Computed values

rhombohedral perovskite CsGeBr₃ was studied in r2SCAN+rVV10, where its unit cell volume (hexagonal axes) equals 522.6 Å³ and its number of atoms in the cell equals 15. Within DFT (r2SCAN), TaCoRu₂ (space group P4/mmm, #123) is found to have a unit cell volume (Z = 1) of 56.92 Å³. Within DFT (r2SCAN), ε-AuSn₂ is found to have a unit cell volume of 591.6 Å³, a number of formula units Z of 8 and a volume per atom of 24.65 Å³. Y5Cu4In (space group P4/mmm) was studied in DFT (r2SCAN), where its unit cell volume (10 atoms) equals 219.2 Å³. Within DFT (LDA), In₃I₂Br (space group P6̄m2, #187) is found to have a unit cell volume (Z = 1) of 216.3 Å³. Ba₃Mo₂As₄ (space group Cm, #8) was studied in DFT (r2SCAN), where its unit cell volume equals 1577 Å³ and its number of formula units Z equals 6. CaRhCl₆ (space group R3̄m, #166) was studied in MS0, where its unit cell volume (hexagonal axes) equals 750.1 Å³ and its number of formula units Z equals 3. La₂Ni₃MnPb₄ (space group P4̄m2, #115) was studied in PET-OMat-S (machine-learned potential) (remark: not the ground state), where its unit cell volume (Z = 1) equals 226.9 Å³ and its volume per atom equals 22.69 Å³. KTa3InSb4 (space group P6/mmm) was studied in DFT (r2SCAN), where its unit cell volume (Z = 1) equals 268.5 Å³. TaSi₇C₄Ge₄ (space group P3m1, #156) was studied in SevenNet-l3i5 (machine-learned potential), where its unit cell volume (16 atoms) equals 241.9 Å³. Hg₂PbSnS₄ (space group Cmmm, #65) was studied in DFT (r2SCAN), where its unit cell volume (Z = 2) equals 368.4 Å³ and its volume per atom equals 23.03 Å³. SnSi4Ge5 (space group I-4m2) was studied in GFN1-xTB (tight binding), where its unit cell volume (20 atoms) equals 479.5 Å³.